r2SCAN run on BaAg₄In₂ (space group No. 140) finished: reflectance dip wavelength = 650 nm, reflectance at the dip = 51 %